First-principles data

crystal & symmetry & functional & result \\
\hline
KCs3I4 & Cmmm & DFT-r2SCAN & volume of the conventional unit cell 888.8 Å³; number of formula units Z 2; volume per atom 55.55 Å³ \\
Ti2Si3C5 & R3m & rev-vdW-DF2 & volume of the unit cell (hexagonal axes, 30 atoms) 343.6 Å³; volume per atom 11.45 Å³ \\
Zn2AuAg3O8 & P-1, no. 2 & DFT-HSE06 & volume of the conventional unit cell 164.9 Å³; number of formula units Z 1 \\
Pd6TiHf2Mg3 & Cmmm, no. 65 & HSE12 & cell volume 408.9 Å³; number of atoms in the cell 24 \\
La2AsI2 & P-3m1, no. 164 & rev-vdW-DF2 & cell volume V 180.3 Å³; number of formula units Z 1; volume per atom 36.06 Å³ \\
Ru3ZrSc2Si3 & Amm2, no. 38 & PET-MAD-S 1.6 (machine-learned potential) & unit-cell volume 279.9 Å³; number of formula units Z 2 \\
V2Ni2N & P4/mmm, no. 123 & SevenNet-0 (machine-learned potential) & cell volume 55.23 Å³; number of formula units Z 1 \\
RbCdF3 & I4/mcm & DFT-r2SCAN & unit cell volume (Z = 4) 342.6 Å³; volume per atom 17.13 Å³ \\
RuRh2Te6 & P2/m, no. 10 & r2SCAN+rVV10 & conventional cell volume (36 atoms) 844.9 Å³ \\
InZnAg & F-43m, no. 216 & DFT-r2SCAN & cell volume V (Z = 4) 252.2 Å³; volume per atom 21.01 Å³ \\
Na2Pd6B & Fm-3m & DFT-r2SCAN & unit cell volume 542.2 Å³; number of formula units Z 4 \\
Cu2ZnGeTe2S2 & P21212 & r2SCAN+rVV10 & unit cell volume (16 atoms) 355.5 Å³ \\
HfZr3S8 & Amm2 & DFT-r2SCAN & cell volume V 496.2 Å³; number of formula units Z 2; volume per atom 20.67 Å³ \\
BiIn2S4 & Imma, no. 74 & DFT-PBEsol & conventional cell volume (28 atoms) 714.1 Å³ \\
Ca2B2O5 & P212121 & DFT-r2SCAN & volume of the conventional unit cell 432.0 Å³; number of formula units Z 4 \\
MoReTe4 & P-6m2 & rev-vdW-DF2 & cell volume 152.9 Å³; number of formula units Z 1 \\